Calculated properties

Compound, Symmetry, Functional, Result
AuYCa₂, "P4mm, #99", DFT (r2SCAN), maximum ρλ over the transport axes 25.9 ×10⁻¹⁶ Ω m²; spin polarization of the current 8 %
La₆As₃PS₂, "C2/m, #12", r2SCAN+rVV10, maximum ρλ over the transport axes 26.7 ×10⁻¹⁶ Ω m²
AuThSi, "P-6m2, #187", DFT (r2SCAN), maximum ρλ over the transport axes 18.5 ×10⁻¹⁶ Ω m²
Hf3NiGa2Al3, P-62m, DFT (r2SCAN), maximum ρλ over the transport axes 24.4 ×10⁻¹⁶ Ω m²